Simulation summary

Formula & Symmetry & Method & Remark & Result \\
\hline
cubic dititanium carbide & - & r²SCAN & - & free-carrier plasma frequency 2.59 eV; rms Fermi velocity ⟨v_F²⟩^(1/2) 3.00 ×10⁵ m/s; electrical resistivity times electron MFP 25.3 ×10⁻¹⁶ Ω m² \\
BeYCsTe$_{3}$ & Cmcm & r²SCAN+rVV10 & - & 5p-projected electron count per Cs site in the occupied bands 6.0; centroid of the occupied Cs 5p PDOS (E$_{VBM}$ = 0) -8.63 eV; 4d-projected electron count per Y site in the occupied bands 1.8; 5s-projected electron count per Te site in the occupied bands 1.7; centroid of the occupied Te 5s PDOS (E$_{VBM}$ = 0) -10.58 eV; 5p-projected electron count per Te site in the occupied bands 4.6 \\
PtRh & Pm-3m & GGA-PBEsol & without LO-TO splitting & maximum zone-center phonon frequency (no LO-TO splitting) 174 1/cm \\
Sr$_{9}$H$_{14}$O$_{2}$ & P-3 & r²SCAN & - & ab-plane hole mass 2.7 m_e; m$_{h}$* (∥ c) 3.3 m_e \\
film of largely disordered Al$_{3}$Zr on amorphous HfO$_{2}$, interfacial oxygen 7 nm⁻² & - & r²SCAN with HSE06 band edges & a learned potential made the glass; doubtful & hole barrier height 4.572 eV \\
Sn$_{2}$HfS$_{4}$ & C2/m & r²SCAN+rVV10 & - & D$_{calc}$ 4.81 g/cm3; energy above the lowest-energy combination of other phases 33 meV atom⁻¹; energy of cohesion 4.75 eV atom⁻¹ \\
FeNa$_{4}$O$_{3}$ & Cc & r²SCAN+U & - & bulk modulus K 51 GPa \\
C$_{12}$H$_{15}$FN$_{2}$O$_{4}$ & C2 & r²SCAN+rVV10 & - & V$_{zz}$ at the F nucleus 28.0 ×10²¹ V/m²; fluorine electric field gradient (EFG) asymmetry parameter 0.04 \\
Li2CaHfCl8 & P-1 & r²SCAN+rVV10 & - & V$_{zz}$ at the Li nucleus 0.082 ×10²¹ V/m²; lithium electric field gradient (EFG) asymmetry parameter 0.24; magnitude of e²qQ/h at the Li site 0.079 MHz; frequency of the uppermost Li NQR line 0.040 MHz; V$_{zz}$ at the Ca nucleus -2.94 ×10²¹ V/m²; calcium electric field gradient (EFG) asymmetry parameter 0.89 \\
Ta6Si5 & Ibam & r²SCAN & - & atomic volume 15.5 Å³ per atom \\
NiPa$_{2}$Si$_{3}$ & Pmm2 & r²SCAN & - & average Bader volume of Pa 20.8 Å^3; average Bader volume of Ni 15.6 Å^3; average Bader volume of Si 17.1 Å^3 \\
SnFe$_{8}$Cs$_{8}$Si$_{15}$O$_{48}$ & P1 & r²SCAN+U & - & G 17 GPa; elastic modulus 44 GPa \\